Calculated properties

We ran r2SCAN+rVV10 on Rb5As2I2 [Cmce, no. 64] and found that its magnetic moment at the As site is 0.16 Bohr magnetons.

We ran PBEsol on SrYAgSe3 [Cmcm, no. 63] and found that its softest optical mode frequency at q = 0 (negative if unstable) is 40.11 1/cm, its mean clamped-ion dielectric constant is 7.824 and its direction-averaged n(0) is 2.797.

When melilite-type La2Be2GeO7 is calculated with r2SCAN, the static dielectric constant κ is 13.

When C6H5Ag2ClO5S [P21/c, no. 14] is calculated with r2SCAN+rVV10 shifted to the HSE06 gap, the threshold energy for direct absorption of 1 per micrometer is 3.75 eV, the calculated optical absorption onset relative to Eg is 0.15 eV, the threshold energy for direct absorption of 10 per micrometer is 4.02 eV, the direct optical absorption coefficient α at λ = 589 nm is 0.00 per μm and the maximum theoretical PV efficiency for a 0.5-micrometer-thick absorber (direct absorption only) is 0.4 %.

When ordered La3PTe0.5Se1.5 [C2/m, no. 12] is calculated with r2SCAN+rVV10, the imaginary part of the interband dielectric function at 3 eV is 4.4 and the imaginary part of the interband dielectric function at 5 eV is 8.6.

We ran HSE06 on Cr3Ti(PO4)6 [P1] and found that its calculated E_gap is 1.1 eV.

When ScNiPdSi3 [I4/mmm, no. 139] is calculated with r2SCAN, the unscreened plasma frequency is 3.42 eV, the rms Fermi velocity ⟨v_F²⟩^(1/2) is 3.92 ×10⁵ m/s, the ρ0λ product is 19.4 ×10⁻¹⁶ Ω m², the ωp,min is 1.79 eV, the largest intraband plasma frequency is 3.99 eV and the ρ × λ (best axis) is 14.1 ×10⁻¹⁶ Ω m².

When PdRh2Te4 [C2/m] is calculated with r2SCAN, the bulk elastic modulus is 80 GPa.